r2SCAN meta-GGA gives LaZnAl3 (I-4m2) a density of states at the Fermi level of 0.22 per eV per atom.
r2SCAN meta-GGA predicts that Ni12Pd2Ge7 (P-6) has a density of states at the Fermi level of 0.33 per eV per atom.
r2SCAN meta-GGA predicts that Cr2Ni5Rh5 (C2/m) has a density of states at the Fermi level of 1.00 per eV per atom.
r2SCAN meta-GGA predicts that LaCuAu4Al2 (R-3m) has a density of states at the Fermi level of 0.34 per eV per atom.
r2SCAN meta-GGA predicts that ScAg4Zn5 (P4/mmm) has a density of states at the Fermi level of 0.36 per eV per atom.
r2SCAN meta-GGA predicts that Y3RuGa3 (C2/m) has a density of states at the Fermi level of 0.66 per eV per atom.
r2SCAN meta-GGA predicts that V2WMo (P4/mmm) has a density of states at the Fermi level of 0.71 per eV per atom.
r2SCAN meta-GGA gives Ni7Rh2Cu (P-1) a density of states at the Fermi level of 0.90 per eV per atom.
r2SCAN meta-GGA predicts that Zr2TiNi3PdAs4 (Pm) has a density of states at the Fermi level of 0.17 per eV per atom.
r²SCAN+rVV10 predicts that K8PbTe6 (I-42m) has a density of states at the Fermi level of 0.23 per eV per atom.
r2SCAN meta-GGA predicts that TiNb3Mn4 (P4/mmm) has a density of states at the Fermi level of 0.47 per eV per atom.
r2SCAN meta-GGA predicts that Ca3LaMg2 (Pmc21) has a density of states at the Fermi level of 1.12 per eV per atom.
r2SCAN meta-GGA gives Zr6CON2 (R3) a density of states at the Fermi level of 0.41 per eV per atom.
r2SCAN meta-GGA predicts that TaCoAl (P-62m) has a density of states at the Fermi level of 0.13 per eV per atom.
r2SCAN meta-GGA gives Ca2Pt2In3Ga (Cm) a density of states at the Fermi level of 0.39 per eV per atom.
r2SCAN meta-GGA gives Zr6C4P (Cmcm) a density of states at the Fermi level of 0.18 per eV per atom.